| Compound | Space group | Functional | Result |
|---|---|---|---|
| epsilon-InAu₃ | - | GGA-PBEsol | volume of the conventional unit cell (8 atoms) 143.1 Å³ |
| Al₆Zn₆Y₂La | Fmmm | PET-OMat-S (machine-learned potential) | cell volume V (Z = 4) 1144 Å³ |
| FrCeS2 | P63/mmc | r2SCAN+rVV10 | unit cell volume (8 atoms) 257.8 Å³; volume per atom 32.22 Å³ |
| ThCr₇Ba₈F₄₈ | R3̄ | HSE | unit-cell volume (hexagonal axes) 2807 Å³; number of atoms in the cell 192 |
| ZB indium phosphide | - | SevenNet-0 (machine-learned potential) | unit-cell volume (8 atoms) 211.4 Å³ |
| PbSi₃C₂Ge₂ | Pm | GGA-PBEsol | unit cell volume 136.2 Å³; number of formula units Z 1 |
| SnNb2O6 | C2/c | r2SCAN+rVV10 | unit cell volume 463.0 Å³; number of formula units Z 4 |
| Ta3Ru4Ga | Im-3m | r²SCAN | unit-cell volume 242.7 Å³; number of atoms in the cell 16; volume per atom 15.17 Å³ |